First-principles data

[r2SCAN] Sr2Ge2Si in #15: density = 4.18 g/cm³, energy above competing phases = -2 meV/atom, cohesive energy = 3.79 eV/atom, states at Fermi level = 0.21 per eV per atom
[r2SCAN+rVV10] YMoSe3 in P21/c, no spin: energy of formation = -1.3 eV per atom
[r2SCAN] PtNi6B3 in #11: mean Bader basin volume (Ni) = 10.0 Å³, mean Bader basin volume (Pt) = 17.0 Å³, mean Bader basin volume (B) = 7.1 Å³
[r2SCAN+rVV10] amorphous In24Al13Zn3.7O59.3 (remark: a learned potential made the glass; this method failed its lab check; its conductivities tend to be low): Allen-Feldman thermal conductivity at 300 K = 0.771 W/(m K), thermal diffusivity at 300 K = 0.312 mm²/s
[r2SCAN + SOC] Hg3BeS4 in I-42m (remark: The undoped crystal's own electrons and holes change the coefficient by 10 μV/K or more up to 10¹⁸ per cm³ at 900 K, and the second set's often at heavier doping and lower temperature too. Those values hang on the gap, and on giving electrons and holes the same relaxation time. r2SCAN usually makes a gap too narrow. HSE06 gives these bands a gap of 1.38 eV): undoped Seebeck coefficient (a, 600 K) = -495 μV/K, undoped Seebeck coefficient (a, 900 K) = -322 μV/K, undoped Seebeck coefficient (c, 600 K) = -419 μV/K, undoped Seebeck coefficient (c, 900 K) = -268 μV/K
[r2SCAN] RhCoCr6 in #115, m/n superlattice, m = 2, n = 2 (remark: doubtful): density = 8.232 g/cm³, mean distance to the nearest neighbour = 2.310 Å, lattice constant a = 4.569 Å, lattice constant c = 9.156 Å, mean distance from Rh to its 12 nearest neighbours = 2.586 Å, mean distance from Co to its 12 nearest neighbours = 2.527 Å
[PBEsol] NaRbBi2Se4 in C2: mean electron mass = 0.28 electron masses
[r2SCAN] SrTiF6·2H2O in P21/c: distance to the next valence band = 0.00 eV
[HSE06] Na2NbO6As in #15: calculated band gap = 5.0 eV
[r2SCAN] In5AuLa6 in #71: site moments (Au) = 0.05 μB
[r2SCAN+rVV10] Cs5AsSe4F2 in #38: energy above hull = 87 meV/atom, cohesive energy = 3.20 eV/atom, density = 3.98 g/cm³
[r2SCAN] Ba2N2F in #15: lattice constant a = 13.91 Å, lattice constant b = 4.179 Å, lattice constant c = 7.036 Å, density = 5.391 g/cm³, mean distance to the nearest neighbour = 2.085 Å, β of the conventional cell = 104.3 °
[r2SCAN] HoCr4Al8 in I4/mmm: states at the Fermi level per eV per atom of its element (Ho 5d) = 0.42, states at the Fermi level per eV per atom of its element (Cr 3d) = 0.41, states at the Fermi level per eV per atom of its element (Al 3p) = 0.14
[HSE06] CuLaO2 in #194, biaxially strained by +0.5% in the (0001) plane: calculated band gap = 3.9 eV
[r2SCAN] Al5Ag5Sr2 in #38: states at the Fermi level = 0.30 per eV per atom
[r2SCAN] (001) Ni4Ta5P4 surface in #87, terminated by Ni4Ta5P4 over Ni4Ta5P4: outer atoms move out from slab middle (Ni) = -0.11 Å, outer atoms move out from slab middle (Ta) = -0.18 Å, outer atoms move out from slab middle (P) = 0.15 Å
[r2SCAN+rVV10] Bi3SnAg4Sr2 in #115: mean Bader basin volume (Sr) = 21.6 Å³, mean Bader basin volume (Ag) = 24.3 Å³, mean Bader basin volume (Sn) = 29.3 Å³, mean Bader basin volume (Bi) = 33.7 Å³
[AM05] MgSc2Pd3 in P4/mmm (remark: doubtful): density of states within about 0.2 eV of the Fermi level = 0.491 states/eV per atom
[r2SCAN+rVV10] CH2N6O2 in P-1: elastic constant (C11) = 39.3 GPa, elastic constant (C12) = 13.0 GPa, elastic constant (C13) = 9.6 GPa, elastic constant (C22) = 19.9 GPa, elastic constant (C23) = 11.2 GPa, elastic constant (C33) = 20.8 GPa
[r2SCAN] FeGe on InP(110): interface energy = 1.30 J/m²
[r2SCAN+U+rVV10] MnCu2Tl3Br9 in #164: volume = 27 Å³ per atom
[r2SCAN shifted to the HSE06 gap] Bi2(SO4)3 (bismuth sulfate) in #148: refractive index at long wavelengths = 1.69, electronic permittivity = 2.87, refractive index at 589 nm = 1.72, birefringence at long wavelengths = 0.014, birefringence at 589 nm = 0.015, Abbe number = 38
[HSE06] MnCd3Te4 in #25: calculated least direct gap = 1.91 eV, calculated band gap with spin-orbit coupling = 1.70 eV, density = 5.41 g/cm³, energy above competing phases = 2 meV/atom
[r2SCAN] SnNi12Hf3 in #123: electrons per atom (filled shells, Sn 5p) = 3.0, band centre from the Fermi level (filled shells, Sn 5p) = -4.76 eV